With PBEsol+DMFT, we obtain for Hf5WCo4 (P4/mmm, no. 123) an electronic heat capacity coefficient of 42.70 mJ/(mol K²).

Calculations on Sc3CoIn3Ge2 (P-62m, no. 189) with PBEsol+DMFT yield an electronic heat capacity coefficient of 7.875 mJ/(mol K²).

With PBEsol+DMFT, we obtain for MgLaNi2As2 (P-3m1, no. 164) an electronic heat capacity coefficient of 8.490 mJ/(mol K²).

Calculations on Co3RuAg6Cu6 (Pm, no. 6) with PBEsol+DMFT yield an electronic heat capacity coefficient of 145.09 mJ/(mol K²).

Calculations on the (110) surface plane of Ti4CoPd (P4/mmm, no. 123) (8.5 Å film) with PBEsol+DMFT yield an electronic heat capacity coefficient of 22.500 mJ/(mol K²).

Calculations on NiGe2SeTe2 (I4/mmm, no. 139) (on the lattice of SnGe2SeTe2) with PBEsol+DMFT yield an electronic heat capacity coefficient of 37.434 mJ/(mol K²).

Calculations on Ba2CrO4 (I4/mmm, no. 139) (on the lattice of Ba2MoO4) with PBEsol+DMFT yield an electronic heat capacity coefficient of 69.986 mJ/(mol K²).

With PBEsol+DMFT, we obtain for the (100) surface plane of ZrTiSn (I4/mmm, no. 139) (5.9 Å film) an electronic heat capacity coefficient of 21.267 mJ/(mol K²).

With PBEsol+DMFT, we obtain for TaNb2Ge2 (P4/mbm) an electronic heat capacity coefficient of 7.270 mJ/(mol K²).

Calculations on VCo2 (Immm, no. 71) (on the lattice of WCo2) with PBEsol+DMFT yield an electronic heat capacity coefficient of 23.166 mJ/(mol K²).

Calculations on NbAgCo2Ni2 (Imm2, no. 44) with PBEsol+DMFT yield an electronic heat capacity coefficient of 31.320 mJ/(mol K²).

With PBEsol+DMFT, we obtain for T′-La2CuO4 (I4/mmm) (+1.6% biaxial strain in the (100) plane, other dimensions held) an electronic heat capacity coefficient of 2.373 mJ/(mol K²).

With PBEsol+DMFT, we obtain for VSn2S3Te2Se (Cm, no. 8) an electronic heat capacity coefficient of 36.711 mJ/(mol K²).

Calculations on V2Si (I4/mcm, no. 140) (on the lattice of Ta2Si) with PBEsol+DMFT yield an electronic heat capacity coefficient of 12.438 mJ/(mol K²).

With PBEsol+DMFT, we obtain for niobium (Nb) (Fddd, no. 70) an electronic heat capacity coefficient of 3.157 mJ/(mol K²). As measured, Nb (Im-3m) has a Sommerfeld coefficient of 7.6 mJ/(mol K²) (low-temperature heat capacity).

With PBEsol+DMFT, we obtain for Co4Cu3 (I4/mmm) (-2% uniaxial strain along [100]) an electronic heat capacity coefficient of 88.97 mJ/(mol K²).

With PBEsol+DMFT, we obtain for ZrTaNb6 (Amm2, no. 38) an electronic heat capacity coefficient of 31.952 mJ/(mol K²).

With PBEsol+DMFT, we obtain for ZrRh3 (R-3m, no. 166) an electronic heat capacity coefficient of 8.872 mJ/(mol K²).

With PBEsol+DMFT, we obtain for Co4Pt3Pd2Ni (P4/mmm, no. 123) an electronic heat capacity coefficient of 252.9 mJ/(mol K²).

Calculations on La3Pt2NiIn3 (P-62m, no. 189) with PBEsol+DMFT yield an electronic heat capacity coefficient of 21.429 mJ/(mol K²).

Calculations on Ti3Ir2NiAl3 (P-62m) (+1.5% biaxial strain in the (0001) plane) with PBEsol+DMFT yield an electronic heat capacity coefficient of 6.201 mJ/(mol K²).

Calculations on Mn6N (P-31m, no. 162) with PBEsol+DMFT yield an electronic heat capacity coefficient of 29.127 mJ/(mol K²).

With PBEsol+DMFT, we obtain for Nb2Co8NiGa (P3m1, no. 156) an electronic heat capacity coefficient of 73.72 mJ/(mol K²).

With PBEsol+DMFT, we obtain for the (001) surface of Nb4O5 (P42/nmc) (7.2 Å film) an electronic heat capacity coefficient of 3.753 mJ/(mol K²).